Ti₂SrCaO₆ [Amm2]; rigid-ion Morse (force field) (remark: doubtful); cell volume V (20 atoms): 234.6 Å³
In₄BN₃As₂ [R3m]; PBE; cell volume V (hexagonal axes, Z = 3): 568.1 Å³; volume per atom: 18.94 Å³
La6AlPb [P4/mmm]; PBE; conventional cell volume (8 atoms): 256.6 Å³
MnP-type CrP [Pnma]; PBEsol; volume of the unit cell: 93.86 Å³; number of atoms in the cell: 8